Computed values

1. L21 Co2ZrAl: r²SCAN, quasi-harmonic to first order mean linear thermal expansion coefficient at room temperature from r2SCAN 8.63 ppm/K, r2SCAN average linear TEC in the range 300–1000 K 9.3 ppm/K, Grüneisen γ (300 K, r²SCAN) 1.41, thermal pressure coefficient αK_T at room temperature calculated with r²SCAN 3.78 MPa/K
2. ScGa3S6 in P-31c: r²SCAN, quasi-harmonic to first order mean linear thermal expansion coefficient at room temperature from r2SCAN 11.9 ppm/K, r2SCAN average linear TEC in the range 300–1000 K 12.7 ppm/K, Grüneisen γ (300 K, r²SCAN) 0.40, thermal pressure coefficient αK_T at room temperature calculated with r²SCAN 0.51 MPa/K
3. ZnSO4 in I-4: r²SCAN, quasi-harmonic to first order mean linear thermal expansion coefficient at room temperature from r2SCAN 8.5 ppm/K, Grüneisen γ (300 K, r²SCAN) 0.25, thermal pressure coefficient αK_T at room temperature calculated with r²SCAN 0.44 MPa/K, r2SCAN a-axis CTE at room temperature 23.8 ppm/K, r2SCAN b-axis CTE at room temperature 23.8 ppm/K, αc (300 K, r²SCAN) -22.3 ppm/K
4. CaRh6B4 in P6/mmm: r²SCAN, quasi-harmonic to first order mean linear thermal expansion coefficient at room temperature from r2SCAN 7.4 ppm/K, r2SCAN average linear TEC in the range 300–1000 K 8.65 ppm/K, Grüneisen γ (300 K, r²SCAN) 1.69, thermal pressure coefficient αK_T at room temperature calculated with r²SCAN 4.26 MPa/K
5. FeCo4Al3 in Im-3m: r²SCAN, quasi-harmonic to first order mean linear thermal expansion coefficient at room temperature from r2SCAN 9.7 ppm/K, r2SCAN average linear TEC in the range 300–1000 K 11.1 ppm/K, Grüneisen γ (300 K, r²SCAN) 1.73, thermal pressure coefficient αK_T at room temperature calculated with r²SCAN 5.52 MPa/K
6. orthorhombic Ca2Si in Pnma: r²SCAN, quasi-harmonic to first order mean linear thermal expansion coefficient at room temperature from r2SCAN 14.5 ppm/K, r2SCAN average linear TEC in the range 300–1000 K 15.2 ppm/K, Grüneisen γ (300 K, r²SCAN) 1.17, thermal pressure coefficient αK_T at room temperature calculated with r²SCAN 1.64 MPa/K